{"compound": "Ga₁₁GeSe₆S₆", "space_group": "P3", "system": "two solute atoms far from each other", "method": "r²SCAN+rVV10", "remark": "doubtful: the reference from which the result counts may be unsound", "pair interaction energy (negative = attractive) [eV]": -0.649}